Computed values

r2SCAN meta-GGA gives orthorhombic ZrRu2SiC in Cmcm a cell volume of 282.4 Å³ and a number of atoms in the cell of 20.
GGA-PBE predicts that orthorhombic TiSi in Cmmm has a cell volume (Z = 2) of 58.52 Å³.
PET-OMat-S (machine-learned potential) gives cubic RhNiZn2 in Fm-3m a cell volume of 207.6 Å³ and a number of formula units Z of 4.
r2SCAN meta-GGA gives orthorhombic HfZrH4 in Imma (remark: doubtful: the cells may differ in a second way, such as a distortion that only some of them made, so their differences needn't come from the stated change) a cell volume of 427.4 Å³ and a number of formula units Z of 8.
DFT-LDA gives monoclinic Ba3Cu2Si4 in C2/m a cell volume of 427.3 Å³, a number of atoms in the cell of 18 and a volume per atom of 23.74 Å³.
SevenNet-0 (machine-learned potential) gives hexagonal Sr2LaAg6 in P6/mmm a cell volume (Z = 1) of 237.8 Å³ and a volume per atom of 26.42 Å³.
PET-OMat-S (machine-learned potential) predicts that monoclinic AgInSeS in Pm has a cell volume of 219.2 Å³ and a number of atoms in the cell of 8.
r2SCAN meta-GGA gives orthorhombic Ca2SiS4 in Fddd a cell volume (Z = 8) of 1356 Å³.
PET-OMAD-S (machine-learned potential) gives orthorhombic IrAsS in Pca2_1 a cell volume (12 atoms) of 193.2 Å³.
GGA-PBE predicts that cubic AlCl3 in Pm-3m has a cell volume of 103.3 Å³ and a number of formula units Z of 1.
r2SCAN meta-GGA predicts that triclinic RbNaCoMnSe3 in P-1 has a cell volume (Z = 10) of 1858 Å³ and a volume per atom of 26.54 Å³.
GGA-PBEsol gives Ir2Rh3Ag in P3m1 a cell volume (6 atoms) of 85.31 Å³.
GGA-PBEsol predicts that Pb2CdSe2Te in Cm has a cell volume (12 atoms) of 334.0 Å³.
r2SCAN+U predicts that orthorhombic Cu3InO6 in Cmmm has a cell volume of 208.2 Å³ and a number of formula units Z of 2.
r2SCAN meta-GGA predicts that rhombohedral LaAu3F12 in R-3c has a cell volume (hexagonal axes) of 1596 Å³, a number of formula units Z of 6 and a volume per atom of 16.62 Å³.
HSE06 hybrid DFT gives cubic WMo2Mn in F-43m a cell volume of 229.2 Å³ and a number of atoms in the cell of 16.